## diamond cubic Si (space group Fd$\bar{3}$m, cubic), interstitial Cl atom adjacent to a substitutional Sn dopant (Cl$_{\mathrm{i}}$–Sn$_{\mathrm{Si}}$)
hybrid DFT (HSE06) results
remark: Sn_Si–Cl_i(+1) is lower with its parts further apart
binding energy E$_{b}$ (energy cost of separating the pair) for Fermi level at the valence band maximum: -0.12 eV
binding energy E$_{b}$ (energy cost of separating the pair) for Fermi level in the middle of the gap: -0.12 eV

## HfO2 (space group Pca21), Al on Hf's site next to Sr on Hf's site
PBE0 results
remark: the host may rearrange around Al_Hf–Sr_Hf(+3); the host may rearrange around Al_Hf(+1); the host may rearrange around Sr_Hf(+2)
binding energy E$_{b}$ (energy cost of separating the pair) for Al$_{\mathrm{Hf}}^{+}$ + Sr$_{\mathrm{Hf}}^{2+}$ ⇌ (Al$_{\mathrm{Hf}}$-Sr$_{\mathrm{Hf}}$)$^{3+}$: 0.82 eV

## 4H-SiC, C vacancy defect adjacent to Cl replacing C (Vac$_{\mathrm{C}}$–Cl$_{\mathrm{C}}$)
hybrid DFT (HSE06) results
remark: Cl_C–v_C(+5) may not be converged
binding energy E$_{b}$ (energy cost of separating the pair) for Cl$_{\mathrm{C}}^{3+}$ + Vac$_{\mathrm{C}}^{2+}$ ⇌ (Cl$_{\mathrm{C}}$-Vac$_{\mathrm{C}}$)$^{5+}$: -1.91 eV

## zircon-type HfSiO$_{4}$, Y replacing Hf adjacent to P replacing Si (Y$_{\mathrm{Hf}}$–P$_{\mathrm{Si}}$)
hybrid DFT (HSE06) results
remark: some electrons of P_Si–Y_Hf(-4) may be the host's own; P_Si–Y_Hf(-4) may not be converged; some electrons of P_Si(-3) may be the host's own
binding energy E$_{b}$ (energy cost of separating the pair) for P$_{\mathrm{Si}}^{3-}$ + Y$_{\mathrm{Hf}}^{-}$ ⇌ (P$_{\mathrm{Si}}$-Y$_{\mathrm{Hf}}$)$^{4-}$: -0.63 eV

## ordered Hf$_{0.5}$Zr$_{0.5}$O$_{2}$ (space group Pc, monoclinic), Y replacing Hf adjacent to Y replacing Hf (Y$_{\mathrm{Hf}}$–Y$_{\mathrm{Hf}}$), long-range-ordered alloy
hybrid DFT (HSE06) results
binding energy E$_{b}$ (energy cost of separating the pair) for Fermi level in the middle of the gap: -0.18 eV
binding energy E$_{b}$ (energy cost of separating the pair) for Fermi level at the conduction band minimum: -0.18 eV
binding energy E$_{b}$ (energy cost of separating the pair) for neutral pair from neutral constituents: 0.18 eV

## monoclinic Ga$_{2}$O$_{3}$, Sn replacing Ga adjacent to Cl replacing O (Sn$_{\mathrm{Ga}}$–Cl$_{\mathrm{O}}$)
DFT (r2SCAN) results
binding energy E$_{b}$ (energy cost of separating the pair) for Cl$_{\mathrm{O}}^{+}$ + Sn$_{\mathrm{Ga}}^{+}$ ⇌ (Cl$_{\mathrm{O}}$-Sn$_{\mathrm{Ga}}$)$^{2+}$: -0.86 eV

## cubic Y$_{2}$O$_{3}$ (space group Ia$\bar{3}$, cubic), interstitial H atom adjacent to an Y vacancy defect (H$_{\mathrm{i}}$–Vac$_{\mathrm{Y}}$)
hybrid DFT (HSE06) results
remark: the host may rearrange around v_Y–H_i(+1)
binding energy E$_{b}$ (energy cost of separating the pair) for Vac$_{\mathrm{Y}}^{0}$ + H$_{\mathrm{i}}^{+}$ ⇌ (Vac$_{\mathrm{Y}}$-H$_{\mathrm{i}}$)$^{+}$: 1.17 eV

## wurtzite ZnO (space group P6$_{3}$mc, hexagonal), Li replacing Zn adjacent to In replacing Zn (Li$_{\mathrm{Zn}}$–In$_{\mathrm{Zn}}$)
hybrid DFT (HSE06) results
remark: a level of Li_Zn(0) may be missing; Li_Zn probably holds its hole too weakly here
binding energy E$_{b}$ (energy cost of separating the pair) for Fermi level at the valence band maximum: 0.43 eV
binding energy E$_{b}$ (energy cost of separating the pair) for neutral pair from neutral constituents: 2.96 eV